DFT results

PET-OMAD-S (machine-learned potential) predicts that Ge6S3Se2Te (Cm) has a formation energy of -0.22 eV/atom.
r2SCAN+rVV10 gives monoclinic Ca$_5$AgCl$_{12}$ (#12) a formation energy of -2.39 eV/atom.